Simulation summary

Compound; Space group; Theory; Remark; Total spin moment per formula unit [μB]
Pt2Co3Rh; Pmm2, #25; DFT-PBEsol; another spin order may be lower; 6.66
BaPdAl; P213, #198; DFT-r2SCAN; -; 0.00
Co4Ni3Pt; P2/m, #10; vdW-DF2; another spin order may be lower; 8.88
Ba2MgCoCr2F14; C2/c, #15; r2SCAN+U; the magnetic order is undecided; 0.00
layered LiNiO2; R-3m; PW91; another spin order may be lower; 1.0
Co2B2O3Se3; P3, #143; r2SCAN+rVV10; -; 0.00
Hg3BeS4; I-42m, #121; DFT-r2SCAN; -; 0.00
SrMgIr; P4/nmm, #129; r2SCAN+rVV10; -; 0.00
VPd2Zn; Fmmm, #69; DFT (LDA); -; 0.00
La2Mn3ZnSn4; P-4m2, #115; BEEF-vdW; not the ground state; 10.32
Pt2Al3; P-3m1; DFT-r2SCAN; -; 0.00
Ti2MoAs5; P-6m2, #187; r2SCAN+rVV10; the magnetic order is undecided; 0.00